Calculated properties

According to DFT-PBEsol, orthorhombic Mg2HfTiAg8 (#71) has a unit-cell volume of 411.1 Å³, a number of formula units Z of 2 and a volume per atom of 17.13 Å³.

At the r2SCAN+rVV10 level, tetragonal Na2MgGeTe4 (#121) shows a unit-cell volume of 468.5 Å³, a number of formula units Z of 2 and a volume per atom of 29.28 Å³.

According to DFT-r2SCAN, Pt3Ge2 (Cmcm) has a unit-cell volume (20 atoms) of 323.6 Å³ and a volume per atom of 16.18 Å³.

According to DFT-PBE, rhombohedral NiS (#166) has a unit-cell volume (hexagonal axes) of 79.89 Å³ and a number of formula units Z of 3.